Computed values

Compound & Space group & Functional & Result \\
\hline
Sr$_3$ZnON$_2$ & P4/mmm & r2SCAN shifted to the HSE06 gap & calculated onset above band gap 0.44 eV; onset of direct absorption at 10 per μm 2.76 eV; direct absorption at 589 nm 0.018 per μm; efficiency of an ideal solar cell 0.5 μm thick by direct absorption 13.0 % \\
LaPdSb & P6$_3$/mmc & r2SCAN+rVV10 & interband ε2 (0.5 eV) 1.2; interband ε2 (0.75 eV) 1.2; interband ε2 (1 eV) 5.5; interband ε2 (1.25 eV) 20; interband ε2 (1.5 eV) 24; interband ε2 (2 eV) 18 \\